Calculated properties

Within PBEsol, ScGaN2 [P3m1] (-1.5% biaxial strain in the (0001) plane) is found to have a bulk modulus of 169 GPa.